Computed values

hashemite (barium chromate) was studied in HSE06, where its computed energy band gap equals 4.39 eV. Experiment gives BaCrO4 (Pnma) a band gap of 2.6 eV.

Within r²SCAN, Ca2VO4Br [Pbcm] is found to have a computed energy band gap of 3.21 eV.

Within HISS+SOC, Au6As2O6SeS [R3] (fixed Ag6As2O6SeS cell) is found to have a computed energy band gap of 2.48 eV.

Within r²SCAN, IrGa2Sn [Cmcm] is found to have a computed energy band gap of 0.00 eV.

KAlTe2 [I-42d] was studied in HSE06+D3, where its computed energy band gap equals 3.01 eV.

Ag3SF2 [Immm] was studied in MGGAC, where its computed energy band gap equals 0.00 eV.

Na3GdI6 [C2] was studied in HSE06, where its computed energy band gap equals 4.00 eV.

Within r²SCAN, Zr2Ti4C3Sb3 [C2/c] is found to have a computed energy band gap of 0.00 eV.

Within HSE12s, Ba2TaO4 [I4/mmm] (+1.6% uniaxial strain along [001]) is found to have a computed energy band gap of 0.00 eV.

CsRbH2Cl4 [I422] was studied in r²SCAN0+SOC, where its computed energy band gap equals 7.69 eV.

Within r²SCAN+U, Cs3TiF6 [Immm] is found to have a computed energy band gap of 1.94 eV.

Within GAM, CdHg3S4 [R3m] (+2.4% [11-20] uniaxial strain, lateral dimensions fixed) (remark: doubtful: the gap is so narrow that the bands may be crossed or inverted) is found to have a computed energy band gap of 0.04 eV.